First-principles data

Task: estimate the r2SCAN meta-GGA result for rhombohedral Ti$_8$C$_5$ (titanium carbide) (R-3m, #166).
Answer: conventional cell volume (hexagonal axes) 482.0 Å³ and number of atoms in the cell 39

Task: estimate the vdW-DF-cx result for orthorhombic YSc$_6$InN$_8$ (yttrium scandium indium nitride) (Cmmm, #65).
Answer: unit cell volume 380.8 Å³ and number of atoms in the cell 32

Q: What does r2SCAN meta-GGA give for monoclinic K$_{12}$Ga$_5$Ge$_7$H$_{41}$ (Pm, #6)?
A: The unit cell volume (Z = 1) is 1033 Å³.

Q: What does r2SCAN meta-GGA give for orthorhombic LaRuSi$_2$ (lanthanum ruthenium silicide) (Cmcm, #63)?
A: The unit-cell volume is 307.3 Å³ and the number of formula units Z is 4.